First-principles data

Within r2SCAN+rVV10, C₆H₁₈O₆OsP₃S₆ in C2/c, No. 15 is found to have a unit cell volume (Z = 4) of 1898 Å³.
Within HSE06 hybrid DFT, HfGeSi₂O₈ in Cmm2, No. 35 is found to have a unit cell volume of 223.0 Å³, a number of formula units Z of 2 and a volume per atom of 9.291 Å³.